Calculated properties

We ran HSE06 hybrid DFT on Hf2TaPtSi4 (Pmm2) and found that its density of states within about 0.2 eV of the Fermi level is 0.424 states/eV per atom.
When MoNbW₄ (P-1, No. 2) is calculated with r2SCAN meta-GGA, the density of states within about 0.4 eV of the Fermi level is 0.391 states/eV per atom.
We ran PET-OMAD-S (machine-learned potential) on SnY₄Zn₃ (R-3m, No. 166) and found that its energy of formation is -0.5 eV/atom.
When Cu₂MgTe₂ (R-3m, No. 166) is calculated with HSE06+D3, the calculated least direct gap is 2.01 eV, the density is 6.50 g/cm³ and the energy above competing phases is 6 meV/atom.
When CrSn₂ (P6₂22, No. 180) (+1.5% equibiaxial strain in (0001)) is calculated with PBEsol+DMFT, the largest lasting moment of a d shell in the paramagnet is 3.484 μB and the largest instantaneous moment of a d shell is 3.740 μB.
When BaSrMo2O8 (I-4m2) is calculated with r²SCAN-L, the mean electron mass is 1.24 m_e.
We ran r²SCAN with HSE06's shift on amorphous Ga12Se74Te14 (remark: a learned potential made the glass) and found that its refractive index at 1550 nm is 3.132.
We ran r2SCAN meta-GGA on CuF₆Pd₂ (P4₂/mnm, No. 136) and found that its volume is 13 Å³/atom.
We ran r²SCAN+rVV10 on GdTe₆Tl₉ (I4/m, No. 87) and found that its electrons per atom (filled shells, Te 5s) is 1.7, its band centre from the valence band top (filled shells, Te 5s) is -10.68 eV, its electrons per atom (filled shells, Te 5p) is 4.4 and its band centre from the valence band top (filled shells, Te 5p) is -1.97 eV.
We ran r²SCAN+rVV10 on cubic GeTe (100) grown on tetragonal PbF₄ (001) and found that its work of separation is 1.30 J/m², its shortest distance across is 1.81 Å and its interface dipole is -3.89 eV.
We ran r2SCAN meta-GGA on As₂Na₃O₁₄Sb₃ (P2₁/c, No. 14) and found that its bulk modulus is 94 GPa.
We ran r²SCAN with HSE06 band edges on a germanium vacancy defect in pyroxene CaGe₂O₆Zn (at the defect's most favorable μ limit) and found that its formation energy with Fermi level at valence band top (charge +2) is 2.46 eV, its formation energy with Fermi level at valence band top (charge +1) is 3.27 eV, its formation energy with Fermi level at valence band top (charge 0) is 4.45 eV, its formation energy with Fermi level at valence band top (charge -1) is 6.74 eV, its formation energy with Fermi level at valence band top (charge -3) is 12.37 eV and its formation energy with Fermi level at valence band top (charge -4) is 15.66 eV.
When BiCoTe (Pmn2₁, No. 31) is calculated with r2SCAN meta-GGA, the lowest optical phonon at the zone centre (negative if imaginary) is 82.83 cm⁻¹.
We ran DFT-LDA on Br₄ITl₅ (C2/m, No. 12) and found that its calculated band gap is 1.9 eV.
We ran r2SCAN meta-GGA on Cu₃Sn₂Sr (C2/m, No. 12) and found that its unscreened plasma energy of free electrons is 4.23 eV, its least unscreened plasma energy over polarisations is 2.62 eV, its lowest plasmon is 12.41 eV, its plasmonic quality −ε1/ε2 at 633 nm is 0.01, its sunlight absorbed by an opaque piece is 43 % and its daylight through a 10 nm film is 31 %.
When a strontium vacancy defect in distrontium divanadate (Sr₂V₂O₇) (C2/m, No. 12) is calculated with r²SCAN with HSE06 band edges, the emission width at 300 K (electron capture at charge -1) is 0.63 eV.
When CoGaRuTi (F-43m, No. 216) (pressurized to 8 GPa) is calculated with BEEF-vdW, the density of states within about 0.2 eV of the Fermi level is 0.137 states/eV per atom.
When Pt₂SbSe₃ (P-3m1, No. 164) is calculated with r2SCAN meta-GGA, the volume is 22 Å³/atom.
We ran r2SCAN meta-GGA on CsKNaAu3Bi2 (R3m) and found that its volume is 31 Å³/atom.
When MnPd₄Ti (C2/m, No. 12) is calculated with r²SCAN+SOC, the orbital moments (spins along b, Ti) is 0.002 μB.
We ran optB88-vdW on NbRh3 (Pm-3m) and found that its bulk modulus is 255 GPa.
We ran r²SCAN+rVV10 on tetragonal TaO₂ (100) grown on aragonite-type LaBO₃ (011) (remark: this method failed a lab check: work of separation) and found that its work of separation is 0.497 J/m².
When CuGeO3 (C2/m) (at 600 K) is calculated with r²SCAN+rVV10, the cubic forces at classical thermal displacements percent of harmonic is 23, the four phonon percent of heat carrying phonons scattering is 12 and the tunnelling percent of conductivity is 6.
When IrMgO₄ (P2₁/c, No. 14) is calculated with r2SCAN meta-GGA, the bulk over shear modulus is 2.12, the longitudinal sound speed is 6.16 km/s, the transverse sound speed is 3.31 km/s, the mean sound speed is 3.70 km/s, the Debye temperature is 498 K and the minimum lattice thermal conductivity is 1.5 W/(m K).
When a tellurium vacancy defect in Cu₂Te₃Zr (C2/m, No. 12) (Wyckoff 4i, x = 0.42, y = 0, z = 0.64, growth conditions giving the defect its lowest formation energy) is calculated with r²SCAN+rVV10 with HSE06 band edges (remark: further charges may be stable), the formation energy with Fermi level at valence band top (charge +2) is 2.58 eV and the formation energy with Fermi level at valence band top (charge +1) is 2.73 eV.
When Cu₂Fr₂S₄Ti (P4₂/mcm, No. 132) is calculated with r²SCAN+rVV10, the energy of formation is -1.2 eV/atom.
When FeMo₄V₅ (P4/mmm, No. 123) is calculated with r2SCAN meta-GGA, the energy of formation is -0.1 eV/atom.
When fcc Au (111) on a rock-salt LiI (100) substrate is calculated with r²SCAN+rVV10 with HSE06 band edges (remark: this method failed a lab check: a barrier's change between two metals on one substrate), the electron barrier is 3.24 eV and the hole barrier is 1.72 eV.
We ran r2SCAN meta-GGA on KGdS2 (R-3m) and found that its net moment is 1.8 μB/atom.
When Al₄O₂₁Re₂W₃ (Pc, No. 7) is calculated with r2SCAN meta-GGA, the net moment is 0.0 μB/atom.
We ran r²SCAN+U on Na2Mn(SeO4)2·2H2O (P21/c) and found that its largest spin moment within a sphere is 4.27 μB and its best other order less best altermagnet is -3.3 meV per magnetic atom.
When the (103) surface of Hg2SnSiAs4 (I-4) is calculated with r2SCAN meta-GGA, the surface energy is 0.5 J/m2.